Simulation summary

According to DFT (PBEsol), Ni<sub>12</sub>Mn<sub>3</sub>Ta in P4/mmm, no. 123 has a heat of formation of -0.2 eV/atom. At the DFT (PBEsol) level, ordered TiRhGa<sub>0.5</sub>Al<sub>0.5</sub> in P-6m2, no. 187 shows a heat of formation of -0.8 eV/atom. According to SevenNet-l3i5 (machine-learned potential), SnCoLa<sub>3</sub> in Pm-3m, no. 221 (remark: without LO-TO splitting) has a maximum zone-center phonon frequency (no LO-TO splitting) of 151 cm⁻¹. According to derived from AMSET without the carriers' screening of phonons (r²SCAN's bands fitted to HSE06's, with spin-orbit coupling), and from the phonons' Boltzmann equation (r²SCAN), ilmenite sodium bismuthate has a peak p-type ZT at 600 K with the lattice thermal conductivity scaled from 300 K of 0.0306. At the r²SCAN+rVV10 level, GeV2S5 in C2 shows a calculated smallest direct gap of 0.15 eV. At the HSE06 hybrid DFT level, FeCoF<sub>5</sub> in Immm, no. 71 shows a calculated smallest direct gap of 3.62 eV. At the r2SCAN meta-GGA level, a Zn<sub>Br</sub><sup>0</sup> center in a sheet of zinc bromide (supercell of 36 atoms, under zinc-rich conditions) shows a formation energy of 2.0 eV. According to r2SCAN meta-GGA, CuNi<sub>2</sub>Mn in P4/mmm, no. 123 has an absorption cross section per unit volume of a small sphere in water from 400 to 700 nm of 16 μm²/μm³ and an absorption cross section per unit volume of a small sphere in water from 700 to 1350 nm of 5.8 μm²/μm³. At the r2SCAN meta-GGA level, H2InPr2 in I4/mmm (remark: 4f levels left out) shows a calculated energy gap of 0.0 eV. According to LAK, a neutral Al vacancy (site 3 of 3) in Ga3Al3PSb5 in Pmm2 (24-atom cell, from the pure elements) (remark: doubtful: it includes the strain energy of another functional's geometry) has a formation energy of 2.4 eV. At the r2SCAN meta-GGA level, Sn<sub>3</sub>Ag<sub>6</sub>Au<sub>2</sub>Cu in C2/m, no. 12 shows a N(E) within ~0.4 eV of E<sub>F</sub> of 0.299 states/eV per atom, a polycrystalline shear modulus in the Voigt-Reuss-Hill approximation of 20.45 GPa, a VRH Young's modulus of 57.37 GPa, a maximum zone-centre vibrational frequency of the computational cell of 152.9 cm⁻¹, a Poisson's ratio (Voigt–Reuss–Hill average) of 0.403 and an aggregate compressional wave velocity V<sub>P</sub> of 3.374 km s⁻¹. According to r²SCAN+rVV10, SnGaAgTe<sub>4</sub> in I-4, no. 82 has a V<sub>zz</sub>(Sn) of -1.13 ×10²¹ V/m², a Sn quadrupolar asymmetry parameter η<sub>Q</sub> of 0.00, a V<sub>zz</sub>(Te) of -40.1 ×10²¹ V/m² and a Te quadrupolar asymmetry parameter η<sub>Q</sub> of 0.84.